First-principles data

Within vdW-DF-cx, rhombohedral antimony (R-3m) ((0001)-plane biaxial strain: +1%) (remark: doubtful: the k-mesh, or the interpolation on it, may be too coarse) is found to have a density of states N(E) averaged over approximately EF ± 0.2 eV of 0.059 states/eV per atom.
BeMn2O4 (P21/c) was studied in r2SCAN+U, where its density equals 4.58 g/cc.
Within PBEsol, RuCuTi2 (P4/mmm) is found to have a frequency of the lowest Γ-point optical mode (negative values denote imaginary frequencies) of 146.4 cm⁻¹.
body-centered cubic niobium (pressurized to 20 GPa) was studied in PBEsol (remark: doubtful), where its resistivity ρ at 300 K equals 12 micro-ohm cm. In the lab, Nb (Im-3m) at ambient pressure shows a resistivity of 12.5 μΩ cm (273.15 K, high purity).